DFT results

crystal, symmetry, theory, result
FeMn₂NiO₆, P1, r2SCAN, cell volume 96.20 Å³; number of atoms in the cell 10
Sc5GaN6, C2/m, PBEsol, unit cell volume 261.4 Å³; number of atoms in the cell 24
HgAgRbTe₂, I4̄m2, r2SCAN, unit cell volume (10 atoms) 327.5 Å³
CaSrNCl, P6̄m2, r²SCAN+D4, cell volume V 166.2 Å³; number of formula units Z 2; volume per atom 20.77 Å³
HgCdK₂Cl₆, P4/mmm, PBEsol, volume of the conventional unit cell (10 atoms) 280.8 Å³; volume per atom 28.08 Å³
BaBr₂O₆, Fdd2, r2SCAN, cell volume V 1305 Å³; number of atoms in the cell 72
AlWTi, I4mm, LDA, unit-cell volume (6 atoms) 91.32 Å³; volume per atom 15.22 Å³
Al₅GaAs₆, Cm, PBEsol, unit cell volume 549.4 Å³; number of formula units Z 2; volume per atom 22.89 Å³